{"formula": "cubic Sc2PdAl", "sg": "#225", "xc": "r2SCAN meta-GGA", "computed electronic band gap [eV]": 0.00}
{"formula": "AlAs(110) (F-43m)/KBr(110) (Fm-3m)", "xc": "r²SCAN+rVV10", "separation work [J/m^2]": 0.30, "minimum distance across the interface d_min [angstrom]": 2.41, "interface dipole Δ [eV]": 1.31}
{"formula": "rhombohedral SrCu3Se3", "sg": "#148", "xc": "r2SCAN meta-GGA", "remark": "metallic, and in good metals electrons carry most of the heat", "Pugh's ratio B/G": 2.59, "longitudinal sound velocity vL [km/s]": 3.80, "vt [km/s]": 1.92, "Debye velocity [km/s]": 2.15, "Debye temperature [K]": 230, "minimum lattice thermal conductivity [W/mK]": 0.55}
{"formula": "tetragonal Hf2Pt9Cu", "sg": "#123", "xc": "r2SCAN meta-GGA", "remark": "metallic, and in good metals electrons carry most of the heat", "Pugh's ratio B/G": 2.68, "longitudinal sound velocity vL [km/s]": 4.35, "vt [km/s]": 2.17, "Debye velocity [km/s]": 2.43, "Debye temperature [K]": 290, "minimum lattice thermal conductivity [W/mK]": 0.78}
{"formula": "tetragonal SmBi2O4Cl", "sg": "#123", "xc": "HSE06 hybrid DFT", "remark": "4f levels left out", "computed electronic band gap [eV]": 2.31}
{"formula": "YMnAlO5", "sg": "Pbam", "xc": "r²SCAN+U", "F_vib including zero-point energy at 50 K [meV atom⁻¹]": 79, "F_vib including zero-point energy at 100 K [meV atom⁻¹]": 79, "F_vib including zero-point energy at 200 K [meV atom⁻¹]": 73, "F_vib including zero-point energy at 298 K [meV atom⁻¹]": 62, "F_vib including zero-point energy at 600 K [meV atom⁻¹]": -6, "F_vib including zero-point energy at 1000 K [meV atom⁻¹]": -151}
{"formula": "monoclinic Li3Ce2TiSe6", "sg": "#12", "xc": "r2SCAN meta-GGA", "mh* along b [m0]": 18}
{"formula": "ZnGeP2(100) (I-42d)/Ta3N5(110) (Cmcm)", "xc": "r²SCAN+rVV10", "separation work [J/m^2]": 1.06, "minimum distance across the interface d_min [angstrom]": 1.85, "interface dipole Δ [eV]": 0.209}